Simulation summary

| Crystal | Symmetry | Method | Remark | Result |
|---|---|---|---|---|
| Sr7AuSc16Se32 | C2/m | HSEsol | - | volume of the conventional unit cell (Z = 2) 2927 Å³; volume per atom 26.13 Å³ |
| ZrCoPtZn | No. 216 | rSCAN | - | unit cell volume 246.4 Å³; number of atoms in the cell 16; volume per atom 15.40 Å³ |
| lithium permanganate | No. 63 | r2SCAN+rVV10 | - | unit-cell volume 275.3 Å³; number of formula units Z 4 |
| Pt₃Cd₃Pb₂ | No. 25 | PBE | - | cell volume V 172.3 Å³; number of formula units Z 1 |
| Zr₂CuGeSi₃ | No. 63 | r2SCAN | - | conventional cell volume (28 atoms) 456.4 Å³ |
| Al₃PAs₂ | No. 119 | PET-OMat-S (machine-learned potential) | - | unit cell volume (12 atoms) 271.3 Å³; volume per atom 22.61 Å³ |
| Mn₃Pd₃AsP₂ | No. 174 | PET-OMat-S (machine-learned potential) | - | unit-cell volume (9 atoms) 132.4 Å³ |
| YScRuAg | P4mm | r2SCAN | - | volume of the conventional unit cell 79.55 Å³; number of atoms in the cell 4 |
| RbCoUS₃ | No. 63 | r2SCAN | - | cell volume 602.2 Å³; number of formula units Z 4 |
| RbSc₄S₆ | No. 11 | r2SCAN | - | cell volume V (Z = 2) 529.3 Å³ |
| SnAg₂SbBi₂ | No. 8 | PET-MAD-S 1.6 (machine-learned potential) | doubtful: it relaxed to a cell whose proportions differ from the given one's by over 8% | volume of the conventional unit cell (12 atoms) 331.9 Å³ |
| Hf2Nb3Co5 | R-3m | r2SCAN | - | unit-cell volume (hexagonal axes) 453.3 Å³; number of formula units Z 3; volume per atom 15.11 Å³ |
| NbTi₃Si₄ | No. 25 | PET-OMat-S (machine-learned potential) | - | unit cell volume (Z = 1) 122.3 Å³ |
| Mg7Sn | P-6m2 | vdW-DF2 | - | volume of the conventional unit cell (Z = 1) 188.4 Å³ |
| Ta₂HfB₆ | No. 191 | r2SCAN | - | unit cell volume 84.00 Å³; number of formula units Z 1; volume per atom 9.334 Å³ |
| ZnSnPAs | No. 160 | r2SCAN+D3(BJ)-ATM | - | unit cell volume (hexagonal axes, 12 atoms) 283.7 Å³ |
| TaTi₃Si₃Ge | No. 25 | MACE-MPA-0 (machine-learned potential) | - | unit cell volume (8 atoms) 122.0 Å³ |
| CaAlC | No. 166 | r2SCAN+rVV10 | - | cell volume V (hexagonal axes) 301.1 Å³; number of formula units Z 6 |
| lead bromide iodide | No. 62 | r2SCAN+rVV10 | - | volume of the unit cell (Z = 4) 403.7 Å³ |
| Cd₂Mg₂ZnSe₅ | No. 160 | Hartree-Fock | - | volume of the unit cell (hexagonal axes, 30 atoms) 856.1 Å³ |
| CaYLi₂Sn₂ | No. 164 | PBEsol | - | unit-cell volume (Z = 1) 141.2 Å³ |
| ZrFe₆Ge₄Si₂ | No. 191 | HSE06 | doubtful: this method may have relaxed the cell to another structure than the given one | cell volume V (Z = 1) 184.3 Å³; volume per atom 14.18 Å³ |
| ZrSi₅C₅Sn | No. 156 | MACE-MPA-0 (machine-learned potential) | - | unit cell volume 157.8 Å³; number of formula units Z 1 |
| Sc₃Ti₂N₄ | No. 12 | MACE-MPA-0 (machine-learned potential) | - | conventional cell volume (Z = 2) 215.7 Å³ |
| ZrAgSi₂ | No. 129 | HSE06 | - | volume of the unit cell 135.1 Å³; number of formula units Z 2 |
| Ag6BiAsO8 | R3 | PBEsol | doubtful: it relaxed to a cell whose proportions differ from the given one's by over 8% | unit cell volume (hexagonal axes) 678.1 Å³; number of formula units Z 3; volume per atom 14.13 Å³ |
| NaLiTaNbO₆ | No. 5 | SevenNet-l3i5 (machine-learned potential) | - | cell volume 269.6 Å³; number of formula units Z 2 |
| Fe2WMoS8 | Imm2 | rev-vdW-DF2 | - | unit cell volume 410.7 Å³; number of atoms in the cell 24 |
| alpha-tantalum metal | - | CHGNet 0.3.0 (machine-learned potential) | - | cell volume V (2 atoms) 36.72 Å³ |
| RuNiGe₄ | No. 166 | PBEsol | - | cell volume (hexagonal axes, Z = 3) 286.6 Å³; volume per atom 15.92 Å³ |
| Ge₇Si | No. 156 | LDA | - | unit cell volume 171.8 Å³; number of atoms in the cell 8; volume per atom 21.48 Å³ |
| T2-MgAl2C2 | P-3m1 | LAK | - | unit cell volume (Z = 1) 56.61 Å³ |